First-principles data

r2SCAN run on InSbTeSe2 [R3m], (11-20) slab finished: γ_surf = 0.37 J m-2